Computed values

[hybrid DFT (HSE06)] monoclinic MgAl2(PO4)3 (Cc): calculated band gap = 0.11 eV
[hybrid DFT (HSE06)] Th2U2N7 (Fd-3m): calculated band gap = 0.00 eV
[GW (G0W0@PBE)] tetragonal Ga2S2Se (I41md): calculated band gap = 3.71 eV
[r2SCAN+rVV10] rhombohedral LuYGeAs (R3m): calculated band gap = 0.00 eV
[hybrid DFT (HSE06)] trigonal KPbMgCl6 (P-31c): calculated band gap = 0.85 eV
[hybrid DFT (HSE06)] PrNi2SiGe (Cmcm) (remark: not the ground state): calculated band gap = 0.00 eV
[hybrid DFT (HSE06)] tetragonal Hg2Si3S8 (P-4): calculated band gap = 3.07 eV
[hybrid DFT (HSE06)] tetragonal Ba3HfO5 (I4/mcm): calculated band gap = 4.19 eV
[hybrid DFT (HSE06)] (10-10) hexagonal TiAl2 surface (P63/mmc), 13.2 Å slab: calculated band gap = 0.00 eV
[QSGW] 1T-PtS2 (P-3m1): calculated band gap = 1.15 eV [lab value: band gap = 0.95 eV (layer-type structure)]
[DFT (r2SCAN)] BaHfV2O8 (P-3m1): calculated band gap = 3.54 eV
[DFT (r2SCAN)] Zn4SSe3 (I-42m), +2% uniaxial strain along [001], other dimensions held: calculated band gap = 1.93 eV
[hybrid DFT (HSE06)] PuRhH5 (Immm): calculated band gap = 0.00 eV
[hybrid DFT (HSE06)] monoclinic Ba3P14 (P21/c): calculated band gap = 2.38 eV
[hybrid DFT (HSE06)] trigonal TlGeIO6 (P312): calculated band gap = 3.00 eV
[r2SCAN+D3(BJ)-ATM] orthorhombic CO2 (Pbcn), P = 6 GPa: calculated band gap = 7.57 eV